Q: What does GFN1-xTB (tight binding) give for HfSi4C5 (R3m)?
A: The unit cell volume (hexagonal axes, 30 atoms) is 367.5 Å³.